With r2SCAN with HSE06 band edges, we obtain for B on the C site (BC) in Al5C3N (P6_3/mmc) (2a (0, 0, 0)) (remark: further charges may be stable) a number of unpaired spins in charge state 0 of 1 and a number of unpaired spins in charge state -1 of 0.00. With r2SCAN+rVV10, we obtain for YSi2 (11-20) [P6/mmm] deposited on SrMoO4 (112) [I4_1/a] a shortest interfacial contact distance of 2.38 Å and an interface dipole (ID) of 0.18 eV.